Yb₂WO₆ in P2/c was studied in HSE06, where its calculated minimum direct band gap equals 4.47 eV.